Crystal & Symmetry & System & Functional & Remark & Plasma energy ħω_p from σ_1(ω) below 0.5 eV in dynamical mean-field theory [eV] \\
\hline
Pb2YRuO6 & C2/m & double counting: following, bands: r2scan, kelvin: 600, wavelength: 633 & r2SCAN+DMFT at 600 K with no U on the anions, paramagnetic, from the conductivity under 0.5 eV & as a metal, which may be false & 1.63 \\